First-principles data

Task: estimate the HSE06 + spin-orbit coupling result for electrons in La3PtGa5O14 in P321 (remark: The electrons are so heavy that they may hop rather than move in bands, which the calculation assumes).
Answer: Seebeck coefficient α for a doping density of 1e+18/cm³ at room temperature -710 μV/K, Seebeck coefficient α for a doping density of 1e+19/cm³ at room temperature -512 μV/K, Seebeck coefficient α for a doping density of 1e+20/cm³ at room temperature -313 μV/K and Seebeck coefficient α for a doping density of 1e+21/cm³ at room temperature -117 μV/K

Task: estimate the HSE06 + spin-orbit coupling result for holes in the valence band of SrCa3Sn2 in Pmc2_1, #26.
Answer: Seebeck coefficient α for a doping density of 1e+18/cm³ at room temperature 426 μV/K, Seebeck coefficient α for a doping density of 1e+19/cm³ at room temperature 235 μV/K, Seebeck coefficient α for a doping density of 1e+20/cm³ at room temperature 81 μV/K and Seebeck coefficient α for a doping density of 1e+21/cm³ at room temperature 14 μV/K

Task: estimate the HSE06 + spin-orbit coupling result for conduction electrons in Ba3AsN in P6_3/mmc, #194.
Answer: Seebeck coefficient α for a doping density of 1e+18/cm³ at room temperature -443 μV/K, Seebeck coefficient α for a doping density of 1e+19/cm³ at room temperature -253 μV/K, Seebeck coefficient α for a doping density of 1e+20/cm³ at room temperature -100 μV/K and Seebeck coefficient α for a doping density of 1e+21/cm³ at room temperature -41 μV/K

Q: What does r²SCAN + spin-orbit coupling give for conduction electrons in c-zirconium(IV) nitride (remark: The undoped crystal's own electrons and holes change the coefficient by 10 μV/K or more up to 10¹⁸ per cm³ at 900 K, and the second set's often at heavier doping and lower temperature too. Those values hang on the gap, and on giving electrons and holes the same relaxation time. r2SCAN usually makes a gap too narrow. HSE06 gives these bands a gap of 1.53 eV)?
A: The Seebeck coefficient α for a doping density of 1e+18/cm³ at room temperature is -440 μV/K, the Seebeck coefficient α for a doping density of 1e+19/cm³ at room temperature is -246 μV/K, the Seebeck coefficient α for a doping density of 1e+20/cm³ at room temperature is -89 μV/K and the Seebeck coefficient α for a doping density of 1e+21/cm³ at room temperature is -23 μV/K.

Task: estimate the HSE06 + spin-orbit coupling result for holes in the valence band of cubic platinum dibismuthide.
Answer: Seebeck coefficient α for a doping density of 1e+18/cm³ at room temperature 7 μV/K, Seebeck coefficient α for a doping density of 1e+19/cm³ at room temperature 8 μV/K, Seebeck coefficient α for a doping density of 1e+20/cm³ at room temperature 10 μV/K and Seebeck coefficient α for a doping density of 1e+21/cm³ at room temperature 23 μV/K

Task: estimate the HSE06 + spin-orbit coupling result for conduction electrons in BiCdO2Cl in P2_1/m, #11.
Answer: Seebeck coefficient α for a doping density of 1e+18/cm³ at room temperature -485 μV/K, Seebeck coefficient α for a doping density of 1e+19/cm³ at room temperature -293 μV/K, Seebeck coefficient α for a doping density of 1e+20/cm³ at room temperature -137 μV/K and Seebeck coefficient α for a doping density of 1e+21/cm³ at room temperature -49 μV/K

Task: estimate the HSE06 + spin-orbit coupling result for holes in Cu3TaTe4 in P-43m.
Answer: Seebeck coefficient α for a doping density of 1e+18/cm³ at room temperature 442 μV/K, Seebeck coefficient α for a doping density of 1e+19/cm³ at room temperature 250 μV/K, Seebeck coefficient α for a doping density of 1e+20/cm³ at room temperature 98 μV/K and Seebeck coefficient α for a doping density of 1e+21/cm³ at room temperature 35 μV/K

Task: estimate the r²SCAN + spin-orbit coupling result for holes in the valence band of CaSnV2O8 in C2/m, #12.
Answer: Seebeck coefficient α for a doping density of 1e+18/cm³ at room temperature 616 μV/K, Seebeck coefficient α for a doping density of 1e+19/cm³ at room temperature 418 μV/K, Seebeck coefficient α for a doping density of 1e+20/cm³ at room temperature 228 μV/K and Seebeck coefficient α for a doping density of 1e+21/cm³ at room temperature 85 μV/K